Calculated properties

crystal & symmetry & theory & theoretical V(∂E$_g$^dir/∂V) [eV] & fractional change in magnetic moment per fractional change in volume & bulk modulus under hydrostatic loading [GPa] \\
\hline
SnMoF5 & C2/c & r2SCAN+U & 1.05 & 0.01 & 22.2 \\